RbSc(SeO3)(SeO4) (R-3m)
functional: DFT-HSE06
calculated E_g: 5.55 eV

Ti3S4Te2 (P3m1, #156)
functional: HSE06+D3(BJ)
calculated E_g: 0.00 eV